DFT results

Calculations on vanadium tungsten silicide (V2WSi6) in #21 with PBEsol+DMFT yield a γel of 12.483 mJ/(mol K²). With PBEsol+DMFT, we obtain for yttrium titanium germanide (YTi2Ge4) in #71 a γel of 9.030 mJ/(mol K²). With PBEsol+DMFT, we obtain for Cr2Ru3Rh3Zn4 in Pmmm a γel of 50.33 mJ/(mol K²). With PBEsol+DMFT, we obtain for the (11-20) surface plane of Co-Ag-Al compound CoAgAl2 in #164 (t_film = 8.5 Å) a γel of 19.468 mJ/(mol K²). Calculations on In3Na2TiO6 in C2/m with PBEsol+DMFT yield a γel of 37.99 mJ/(mol K²). Calculations on the (100) surface plane of Ta-Mo compound Ta4Mo in #87 (t_film = 7.3 Å) with PBEsol+DMFT yield a γel of 11.795 mJ/(mol K²). Calculations on Cu3NiTe2Se2 in #35 with PBEsol+DMFT yield a γel of 10.704 mJ/(mol K²). With PBEsol+DMFT, we obtain for the Nb-W-Mo compound NbW2Mo4 in #107 a γel of 6.944 mJ/(mol K²). With PBEsol+DMFT, we obtain for the Ni-Ga-Al compound Ni2Ga2Al in #164 a γel of 3.615 mJ/(mol K²). With PBEsol+DMFT, we obtain for MoV2 in Fd-3m a γel of 4.830 mJ/(mol K²). With PBEsol+DMFT, we obtain for a two-dimensional crystal of vanadium tin selenide (VSn2Se6) in #12 (N = 2 layers) a γel of 27.342 mJ/(mol K²). With PBEsol+DMFT, we obtain for the Co-Pd-Ni compound Co3PdNi2 in #123 a γel of 158.82 mJ/(mol K²). Calculations on the Ba-Ir-Ni-Cu compound BaIrNiCu in #160 with PBEsol+DMFT yield a γel of 7.280 mJ/(mol K²). With PBEsol+DMFT, we obtain for the Ta-Nb-Au compound Ta2NbAu6 in #166 a γel of 6.318 mJ/(mol K²). Calculations on the Ru-Au-Ga compound Ru2AuGa4 in #139 with PBEsol+DMFT yield a γel of 8.939 mJ/(mol K²). Calculations on MoGeO2 in #166 with PBEsol+DMFT yield a γel of 3.296 mJ/(mol K²). Calculations on the Hf-Zr-Fe compound HfZrFe7 in #8 (1:1 superlattice) with PBEsol+DMFT yield a γel of 133.02 mJ/(mol K²). With PBEsol+DMFT, we obtain for Mo2VSe6 in Cm a γel of 14.580 mJ/(mol K²). With PBEsol+DMFT, we obtain for the Fe-Co-Al compound Fe4CoAl5 in #123 a γel of 47.18 mJ/(mol K²). With PBEsol+DMFT, we obtain for the Rh-Ir compound Rh3Ir in #194 a γel of 16.120 mJ/(mol K²). Calculations on the V-Co-Zn compound VCo2Zn in #139 with PBEsol+DMFT yield a γel of 17.372 mJ/(mol K²). With PBEsol+DMFT, we obtain for NbTeS4 in C2/m a γel of 11.364 mJ/(mol K²). With PBEsol+DMFT, we obtain for the (100) surface of SrNbO3 in I4/mcm (8.5 Å film) a γel of 10.360 mJ/(mol K²). With PBEsol+DMFT, we obtain for karelianite (divanadium trioxide) (V2O3) a γel of 78.50 mJ/(mol K²). Calculations on cobalt platinum silicide (CoPtSi) in #216 with PBEsol+DMFT yield a γel of 4.308 mJ/(mol K²). Calculations on molybdenum aluminum carbide (Mo2AlC) in #166 with PBEsol+DMFT yield a γel of 13.716 mJ/(mol K²). With PBEsol+DMFT, we obtain for the (100) surface plane of Ta-W-Mo compound Ta4W3Mo4 in #12 (t_film = 14.3 Å) a γel of 18.80 mJ/(mol K²). With PBEsol+DMFT, we obtain for the Ta-Co compound Ta7Co in #200 a γel of 23.696 mJ/(mol K²). Calculations on the Fe-Ir-Ni compound FeIr2Ni in #119 with PBEsol+DMFT yield a γel of 33.984 mJ/(mol K²). With PBEsol+DMFT, we obtain for osmium iron phosphide (OsFeP2) in #26 a γel of 3.972 mJ/(mol K²). Calculations on HfRu2Ga in Immm with PBEsol+DMFT yield a γel of 10.080 mJ/(mol K²). With PBEsol+DMFT, we obtain for the Pt-Rh-Ni-Al compound PtRhNiAl3 in #99 a γel of 4.866 mJ/(mol K²).